When a hydrogen interstitial in Ca2Sb2S5 in P21/c, No. 14 (in the growth limit that most favours this defect) is calculated with r2SCAN+rVV10 with HSE06 band edges, the formation energy (EF = Eg/2) is 1.45 eV. When Te vacancy in rock-salt SrTe in Fm-3m (in the growth that favours it most) is calculated with r2SCAN+rVV10 with HSE06 band edges (remark: further charges may be stable), the formation energy (EF = Eg/2) is -0.23 eV. We ran r2SCAN with HSE06 band edges on interstitial Mg in Mg2Pt3O8 in C2/m (in equilibrium with the phases into which the crystal would decompose) (remark: further charges may be stable) and found that its formation energy (EF = Eg/2) is 3.82 eV. We ran r2SCAN+rVV10 with HSE06 band edges on S vacancy in Ge8Se7S in P-1 (in the growth that favours it most) (remark: further charges may be stable) and found that its formation energy (EF = Eg/2) is 1.86 eV. When a magnesium substitutional on sodium in NaDySe2 in R-3m, No. 166 (in the growth limit that most favours this defect) is calculated with r2SCAN+rVV10 with HSE06 band edges, the formation energy (EF = Eg/2) is -0.58 eV. When C on Bi's site in Sr3BiN in Pm-3m (in the growth that favours it most) is calculated with r2SCAN+rVV10 with HSE06 band edges, the formation energy (EF = Eg/2) is 3.77 eV. We ran r2SCAN+rVV10 with HSE06 band edges on a tin vacancy in SnGeS3 in P21/c, No. 14 (in the growth limit that most favours this defect) (remark: further charges may be stable) and found that its formation energy (EF = Eg/2) is 0.18 eV. We ran r2SCAN with HSE06 band edges on a fluorine substitutional on sulfur in CuPt2S4 in P2/m, No. 10 (defect at 2m (0.25, 0, 0.76), formation energy minimized over allowed chemical potentials) and found that its formation energy (EF = Eg/2) is 1.03 eV. We ran r2SCAN+rVV10 with HSE06 band edges on a tellurium-on-aluminum antisite defect in GaAlTe3 in Cc, No. 9 (in the growth limit that most favours this defect) (remark: further charges may be stable) and found that its formation energy (EF = Eg/2) is 1.35 eV. We ran r2SCAN with HSE06 band edges on a tin vacancy in Ag2MgSnS4 in P-42m, No. 111 (in the growth limit that most favours this defect) (remark: further charges may be stable) and found that its formation energy (EF = Eg/2) is 2.81 eV. When a germanium vacancy in TiGeTe6 in C2/m, No. 12 (in the growth limit that most favours this defect) is calculated with r2SCAN+rVV10 with HSE06 band edges (remark: further charges may be stable), the formation energy (EF = Eg/2) is 0.90 eV. When a fluorine substitutional on sulfur in CuHg2AlS4 in I-4, No. 82 (in the growth limit that most favours this defect) is calculated with r2SCAN with HSE06 band edges, the formation energy (EF = Eg/2) is 1.02 eV. When a hydrogen vacancy in calcium acid pyrophosphate in C2/c, No. 15 (in the growth limit that most favours this defect) is calculated with r2SCAN with HSE06 band edges (remark: further charges may be stable), the formation energy (EF = Eg/2) is -0.09 eV. When a silicon-on-sulfur antisite defect in CsSmSiS4 in P212121, No. 19 (4a site (0.12, 0.07, 0.22), most favorable growth conditions for the defect) is calculated with r2SCAN+rVV10 with HSE06 band edges, the formation energy (EF = Eg/2) is 2.89 eV. We ran r2SCAN with HSE06 band edges on Zr on Er's site in ErBi2O4Cl in P4/mmm (in the growth that favours it most) and found that its formation energy (EF = Eg/2) is -0.85 eV. When a nitrogen substitutional on bismuth in Zr2Pt2GaBi in I-42d, No. 122 (in the growth limit that most favours this defect) is calculated with r2SCAN with HSE06 band edges, the formation energy (EF = Eg/2) is 5.58 eV. When a fluorine substitutional on selenium in DyPSe3S in P-1, No. 2 (2i, frac. coords. 0.07 0.04 0.73, growth conditions minimizing the defect's E_form) is calculated with r2SCAN+rVV10 with HSE06 band edges, the formation energy (EF = Eg/2) is 1.38 eV. We ran r2SCAN+rVV10 with HSE06 band edges on a sulfur vacancy in ordered MoSe1.5S0.5 in P-6m2, No. 187 (in the growth limit that most favours this defect) and found that its formation energy (EF = Eg/2) is 1.99 eV. We ran r2SCAN+rVV10 with HSE06 band edges on a magnesium self-interstitial in wurtzite magnesium selenide in P63mc, No. 186 (in the growth limit that most favours this defect) (remark: further charges may be stable) and found that its formation energy (EF = Eg/2) is 0.21 eV. We ran r2SCAN with HSE06 band edges on interstitial H in SrAl2S4 in Fddd (in the growth that favours it most) and found that its formation energy (EF = Eg/2) is 2.12 eV. When a magnesium substitutional on gallium in hexagonal gallium(III) sulfide (6a site (0.01, 0.33, 0), most favorable growth conditions for the defect) is calculated with r2SCAN with HSE06 band edges, the formation energy (EF = Eg/2) is 0.40 eV. When Cd on N's site in CdCN2 in R-3m (in equilibrium with the phases into which the crystal would decompose) is calculated with r2SCAN with HSE06 band edges (remark: further charges may be stable), the formation energy (EF = Eg/2) is 4.38 eV. When a zinc-on-tellurium antisite defect in Zn3BeTe4 in I-42m, No. 121 (in the growth limit that most favours this defect) is calculated with r2SCAN+rVV10 with HSE06 band edges, the formation energy (EF = Eg/2) is 3.03 eV. When Ga on C's site in 4H-SiC in P63mc (site 2b at 1/3 2/3 0.44, in the growth that favours it most) is calculated with r2SCAN with HSE06 band edges (remark: further charges may be stable), the formation energy (EF = Eg/2) is 6.02 eV. We ran r2SCAN with HSE06 band edges on Al on Zn's site in SrZnAsF in P4/nmm (in the growth that favours it most) (remark: further charges may be stable) and found that its formation energy (EF = Eg/2) is 0.07 eV. When a fluorine substitutional on oxygen in gahnite (zinc aluminate) (in the growth limit that most favours this defect) is calculated with r2SCAN with HSE06 band edges (remark: further charges may be stable), the formation energy (EF = Eg/2) is 0.26 eV. When a zirconium substitutional on lutetium in LuAG in Ia-3d, No. 230 (in the growth limit that most favours this defect) is calculated with r2SCAN with HSE06 band edges, the formation energy (EF = Eg/2) is -0.94 eV. When a phosphorus-on-indium antisite defect in luzonite-type In0.25Ga0.75P (in the growth limit that most favours this defect) is calculated with r2SCAN with HSE06 band edges, the formation energy (EF = Eg/2) is 1.62 eV. We ran r2SCAN+rVV10 with HSE06 band edges on a magnesium substitutional on gallium in Ag2Ga2Te3Se in C2, No. 5 (in the growth limit that most favours this defect) and found that its formation energy (EF = Eg/2) is 0.62 eV. When a barium vacancy in BaSc2Si3O10 in P21/m, No. 11 (in the growth limit that most favours this defect) is calculated with r2SCAN with HSE06 band edges (remark: further charges may be stable), the formation energy (EF = Eg/2) is 0.57 eV. We ran r2SCAN with HSE06 band edges on a sulfur vacancy in CuZn2GaS4 in I-42m, No. 121 (in the growth limit that most favours this defect) and found that its formation energy (EF = Eg/2) is 2.21 eV. We ran r2SCAN with HSE06 band edges on a chlorine substitutional on sulfur in skutterudite Co2Ge3S3 (18f position, fractional coordinates 0.05, 0.45, 0.1, synthesis conditions most favouring the defect) (remark: further charges may be stable) and found that its formation energy (EF = Eg/2) is 1.39 eV.